Simulation summary

DFT-HSE06 gives a vacancy of Zr next to interstitial H in HfZrO4 (Pc) (an ordered alloy) (remark: v_Zr–H_i(-5) may not be converged) a net spin moment (charge -5) of 0 μB. DFT-HSE06 predicts that the Ti–Sr complex (Ti_Hf–Sr_Hf) in monoclinic hafnium oxide (P2_1/c, no. 14) has a net spin moment (charge -2) of 0 μB and a net spin moment (charge -3) of 1 μB. DFT-HSE06 predicts that a vacancy of O next to a vacancy of O in hexagonal La2O3 (P-3m1) has a net spin moment (charge +3) of 1 μB, a net spin moment (charge +1) of 1 μB, a net spin moment (charge 0) of 0 μB and a net spin moment (charge -1) of 1 μB. DFT-HSE06 gives P vacancy in zinc-blende GaP (F-43m) (remark: v_P(-3) can rearrange into a lower defect; v_P can rearrange into a lower defect; a lower state of v_P(-3) may be missing) a net spin moment (charge -3) of 0 μB. DFT-HSE06 predicts that Be on Ga's site next to Zn on Ga's site in zinc-blende GaAs (F-43m) has a net spin moment (charge -2) of 0 μB. DFT-HSE06 gives interstitial H in disilicon dinitride oxide (Cmc2_1, no. 36) a net spin moment (charge +1) of 0 μB and a net spin moment (charge -1) of 0 μB. DFT-HSE06 predicts that P on Ge's site next to a vacancy of Ge in zinc-blende SiGe (F-43m) (an ordered alloy) (remark: P_Ge–v_Ge(0) can rearrange into a lower defect; P_Ge–v_Ge can rearrange into a lower defect) has a net spin moment (charge 0) of 1 μB. DFT-HSE06 gives the C–B complex (C_Ge–B_Ge) in α-germanium a net spin moment (charge -1) of 0 μB. DFT-HSE06 predicts that the H–F complex (H_i–F_O) in hafnium silicate (I4_1/amd, no. 141) has a net spin moment (charge +2) of 0 μB and a net spin moment (charge 0) of 0 μB. DFT-HSE06 predicts that the O–H complex (O_i–H_i) in sapphire (alumina) (remark: the host may rearrange around H_i–O_i(+3)) has a net spin moment (charge +3) of 0 μB. DFT-HSE06 predicts that the Li–Ca complex (Li_Ga–Ca_Ga) in monoclinic gallium oxide (remark: the host may rearrange around Ca_Ga–Li_Ga(+1)) has a net spin moment (charge +1) of 2 μB. DFT-HSE06 gives Y on the Ge site in hexagonal germanium dioxide (remark: Y_Ge can rearrange into a lower defect; the host may rearrange around Y_Ge(+1); another spin is within 0.1 eV) a net spin moment (charge +1) of 2 μB. DFT-HSE06 predicts that the vacancy–Sr complex (V_La–Sr_La) in rhombohedral lanthanum aluminate (R-3c, no. 167) has a net spin moment (charge -3) of 1 μB and a net spin moment (charge -4) of 0 μB. DFT-HSE06 gives the Sn–F complex (Sn_Si–F_O) in alpha-quartz silica a net spin moment (charge +1) of 0 μB and a net spin moment (charge 0) of 1 μB. DFT-HSE06 predicts that the H–Mg complex (H_i–Mg_Zn) in IGZO (P2/m, no. 10) (alloy in an ordered configuration) has a net spin moment (charge +1) of 0 μB. DFT-HSE06 predicts that the Ga–Al complex (Ga_Ti–Al_Ti) in rutile (titanium dioxide) (remark: sensitive to the host's soft mode) has a net spin moment (charge 0) of 0 μB and a net spin moment (charge -2) of 0 μB. DFT-HSE06 predicts that the Ga–Ga complex (Ga_Zn–Ga_Zn) in wurtzite zinc oxide (P6_3mc, no. 186) has a net spin moment (charge +2) of 0 μB. DFT-HSE06 gives Mg on Cu's site in Cu2O (Pn-3m) (remark: the host may rearrange around Mg_Cu(-1)) a net spin moment (charge -1) of 0 μB. DFT-HSE06 predicts that the vacancy–Ti complex (V_In–Ti_In) in bixbyite indium oxide (Ia-3, no. 206) (remark: the host may rearrange around Ti_In–v_In(+2)) has a net spin moment (charge +2) of 2 μB. DFT-HSE06 predicts that the O–C complex (O_N–C_Si) in β-silicon nitride (P6_3/m, no. 176) has a net spin moment (charge +1) of 0 μB, a net spin moment (charge 0) of 1 μB, a net spin moment (charge -1) of 0 μB and a net spin moment (charge -2) of 1 μB. DFT-HSE06 predicts that the Be–B complex (Be_Si–B_C) in 4H-silicon carbide (remark: B_C–Be_Si(+2) can rearrange into a lower defect; B_C–Be_Si(+2) has rearranged away from the named sites; B_C–Be_Si can rearrange into a lower defect) has a net spin moment (charge +2) of 1 μB. DFT-HSE06 predicts that the C–B complex (C_N–B_N) in h-boron nitride (remark: B_N–C_N(-3) may not be converged) has a net spin moment (charge -3) of 0 μB. DFT-HSE06 gives N on C's site next to S on C's site in C (Fd-3m) (remark: N_C–S_C(-1) has rearranged away from the named sites) a net spin moment (charge -1) of 0 μB. DFT-HSE06 predicts that Al on Ti's site in tetragonal SrTiO3 (I4/mcm) (remark: sensitive to the host's soft mode; the perfect host can distort, which the reference lacks) has a net spin moment (charge +1) of 2 μB and a net spin moment (charge -1) of 0 μB.